Simulation summary

Calculations on Ca₂BN₂Br (R3̄m) with r2SCAN meta-GGA yield a Bader partial charge averaged over Ca sites of 1.55 e, a Bader partial charge averaged over B sites of 2.13 e, a Bader partial charge averaged over N sites of -2.21 e and a Bader partial charge averaged over Br sites of -0.82 e. With HSE06 hybrid DFT, we obtain for Ta4Ir5Bi5 (I-4) an E_f of -0.36 eV/atom. With r2SCAN meta-GGA, we obtain for Sc₂Hf₃Fe₂ (C2/m) an antiferromagnetic ordering temperature of 306 K, a magnetic transition temperature from mean-field theory (MFT) of 427 K and a bandwidth of spin-wave excitations of 227 meV. Calculations on the (010) surface of InAl2N3 (Imm2) (14.6 Å film) with GGA-PBEsol yield a surface electron affinity χ of 4.36 eV.